First-principles data

InCuCoHf (F4̄3m, cubic) was studied in r2SCAN, where its net magnetic moment μ equals 0.00 μB/atom. Free carriers (electrons) in ilmenite cadmium metastannate was studied in HSE06 + spin-orbit coupling, where its Seebeck coefficient at 600 K and a carrier concentration of 1e+18 cm⁻³ equals -392 μV K⁻¹, its Seebeck coefficient at 600 K and a carrier concentration of 1e+19 cm⁻³ equals -203 μV K⁻¹ and its Seebeck coefficient at 600 K and a carrier concentration of 1e+20 cm⁻³ equals -65 μV K⁻¹. CH₆Cl₅Hg₂N₃ (C222₁, orthorhombic) was studied in r2SCAN+rVV10, where its average QTAIM charge of Hg equals 0.88 e, its average QTAIM charge of C equals 1.87 e, its average QTAIM charge of N equals -1.30 e, its average QTAIM charge of H equals 0.48 e and its average QTAIM charge of Cl equals -0.52 e. Within r2SCAN, Hg(AsF6)Cl (C2) is found to have a main component Vzz of the EFG tensor at As of 1.60 ×10²¹ V/m², a quadrupole asymmetry parameter for arsenic of 0.06, an absolute value of eQV_zz/h at the arsenic nucleus of 12.0 MHz, a frequency of the uppermost As NQR line of 6.02 MHz, a main component Vzz of the EFG tensor at Cl of 25.1 ×10²¹ V/m² and a quadrupole asymmetry parameter for chlorine of 0.59. MnAuS₂ (P2/c, monoclinic) was studied in r2SCAN, where its net magnetic moment μ equals 0.58 μB/atom. VAl2 (I41/amd) was studied in r2SCAN, where its average volume per atom equals 14.4 Å³ per atom. Ca₂CuP₂O₈ (C2/m, monoclinic) was studied in r2SCAN shifted to the HSE06 gap, where its static index of refraction (electronic only) equals 1.65, its electronic dielectric constant equals 2.73, its refractive index n (λ = 589 nm) equals 1.67, its birefringence in the long-wavelength limit equals 0.071, its birefringence (λ = 589 nm) equals 0.088 and its constringence equals 43. Within r2SCAN+U, FeZnBi₂O₆ (R3, rhombohedral) is found to have an E_above_hull of 88 meV/atom, a theoretical density of 8.31 g/cm³ and a DFT+SOC formation energy of -1.294 eV/atom. Within r2SCAN, Rh2ZrGe (Cmcm) is found to have a 4d-projected local density of states at the Fermi level per eV per rhodium atom of 0.47, a 4d-projected local density of states at the Fermi level per eV per zirconium atom of 0.52, a 4s-projected local density of states at the Fermi level per eV per germanium atom of 0.047 and a 4p-projected local density of states at the Fermi level per eV per germanium atom of 0.26. RuTi₄Ge (Pm, monoclinic) was studied in r2SCAN, where its theoretical density equals 6.25 g/cm³, its decomposition energy ΔEd (compound minus competing phases) equals 182 meV/atom, its cohesive energy Ec equals 5.26 eV/atom and its DOS at EF equals 0.92 per eV per atom. Within r2SCAN+rVV10, CuRh₂Sb (Fm3̄m, cubic) is found to have a theoretical density of 11.18 g/cm³, a decomposition energy ΔEd (compound minus competing phases) of 22 meV/atom, a cohesive energy Ec of 4.92 eV/atom and a DOS at EF of 0.67 per eV per atom. Zn₂NiMg₈ (C2/m, monoclinic) was studied in r2SCAN (remark: metallic, and in good metals electrons carry most of the heat), where its B/G ratio equals 1.78, its vl equals 5.38 km/s, its shear-wave speed cs equals 3.05 km/s, its average sound velocity equals 3.39 km/s, its TD equals 378 K and its κL,min equals 0.90 W/(m·K). Within r2SCAN, HgNa₂O₂ (I4/mmm, tetragonal) is found to have a modulus of rigidity of 24.7 GPa, a Young modulus of 63.9 GPa, a Poisson coefficient of 0.29, a theoretical density of 6.06 g/cm³, a bulk modulus of 47.4 GPa and an elastic anisotropy (universal index) of 2.4. In₃P₂O₈ (I4̄3d, cubic) was studied in r2SCAN (remark: without LO-TO splitting), where its highest Γ-point phonon frequency equals 1097 cm^-1. AlNi₆Hf₂ (P3̄m1, trigonal) was studied in r2SCAN, where its density of states at the Fermi level equals 0.43 per eV per atom. Within r2SCANh, GaHfSe3 (P-3m1) is found to have a calculated bandgap energy of 1.23 eV.